Simulation summary

Calculations on SiGe [P-3m1, no. 164] with GFN1-xTB (tight binding) yield a total energy per atom referenced to the zinc-blende (B3) structure of -4.67 meV atom⁻¹.